Computed values

Q: What does DFT-LDA give for MoGeSi [Cm, No. 8]?
A: The cell volume (Z = 6) is 249.7 Å³.

Q: What does DFT (PBEsol) give for YPtGa4 [Cmcm]?
A: The cell volume is 427.3 Å³ and the number of formula units Z is 4.

Q: What does MS0 give for cubic Mg$_2$Ge?
A: The cell volume (12 atoms) is 259.1 Å³ and the volume per atom is 21.60 Å³.

Q: What does r2SCAN+rVV10 give for Zr$_2$TaGe$_2$ [P4/mbm, No. 127]?
A: The cell volume (10 atoms) is 182.1 Å³ and the volume per atom is 18.21 Å³.

Q: What does r2SCAN+rVV10 give for As$_2$S$_3$ [C2/m, No. 12]?
A: The cell volume (Z = 4) is 435.6 Å³ and the volume per atom is 21.78 Å³.

Q: What does PET-OMAD-S (machine-learned potential) give for Cs2ScAsSe [P-6m2]?
A: The cell volume is 197.0 Å³ and the number of atoms in the cell is 5.

Q: What does MACE-MPA-0 (machine-learned potential) give for Y$_3$LuTe$_2$SeS [Pm, No. 6]?
A: The cell volume (Z = 1) is 204.6 Å³ and the volume per atom is 25.58 Å³.

Q: What does GFN1-xTB (tight binding) give for Ga$_7$P$_3$As$_3$Sb [R3m, No. 160]?
A: The cell volume (hexagonal axes, Z = 3) is 1008 Å³.